Computed values

LaYGe₂ (lanthanum yttrium germanide) [#26] by r2SCAN => bulk elastic modulus 76 GPa
intermetallic Rh₅Sn [#65] by BEEF-vdW => density of electronic states g(E) within roughly 0.4 eV on either side of the Fermi level 1.230 states/eV per atom
intermetallic Sc₂Ni₂Zn [#71], -2.25% biaxial strain in the (010) plane, other dimensions held by PBEsol+DMFT => highest long-lived on-site d-electron moment in the paramagnetic (PM) phase 0.029 μ_B, instantaneous d-shell moment (maximum over sites) 0.983 μ_B, mass enhancement m*/m 1.073
ScGa₃N₄ (scandium gallium nitride) [#8], gallium-on-nitrogen antisite defect (Ga_N), site 2a at 0.31 0 0.3 by HSE06 (remark: further charges may be stable) => (1+/0) thermodynamic transition level above the valence band edge 2.01 eV, (1+/0) thermodynamic transition level below the conduction band edge 1.38 eV, (0/1-) thermodynamic transition level above the valence band edge 2.59 eV, (0/1-) thermodynamic transition level below the conduction band edge 0.80 eV, (1-/2-) thermodynamic transition level above the valence band edge 3.01 eV, (1-/2-) thermodynamic transition level below the conduction band edge 0.38 eV
intermetallic ScHfIn [#107] by r2SCAN => 3d-projected electron count per Sc site in the occupied bands 1.8, DOS-weighted average of E − EF over occupied Sc 3d states -1.29 eV, 5d-projected electron count per Hf site in the occupied bands 3.0, DOS-weighted average of E − EF over occupied Hf 5d states -1.48 eV, 5s-projected electron count per In site in the occupied bands 1.2, DOS-weighted average of E − EF over occupied In 5s states -6.08 eV
AlRhO3 [P63/mmc] by DD-r²SCANH with spin-orbit coupling => computed band-gap energy 4.03 eV
Ni2Ge3 [C2/c] by PBEsol => ΔEf -0.22 eV atom⁻¹
AgAu₄Sb (silver gold antimonide) [#65] by r2SCAN => worst-axis resistivity scaling figure of merit ρ0 × λ 13.9 ×10⁻¹⁶ Ω m²
Ga₂MgSiAs₄ [#121], phosphorus replacing silicon (P_Si) by HSE06 => (1+/0) thermodynamic transition level above the valence band edge 1.54 eV, (1+/0) thermodynamic transition level below the conduction band edge 0.01 eV
amorphous TiO2 on monolayer MoSe2 by r²SCAN with hybrid band edges (remark: a learned potential made the glass; this method failed its lab check) => ΔEv (barrier for holes) 2.886 eV
KNaAl₂Ge₂ (potassium sodium aluminum germanide) [#99], at 8 GPa by r2SCAN => lowest optical phonon frequency at Γ (imaginary shown as negative) 88.94 cm-1
KLiAg₂I₄ (potassium lithium silver iodide) [#23] by r²SCAN+rVV10 => distance to the convex hull 34 meV atom⁻¹, crystal binding energy relative to isolated atoms 2.70 eV atom⁻¹, density 4.73 g/cc, formation energy with SOC -0.851 eV atom⁻¹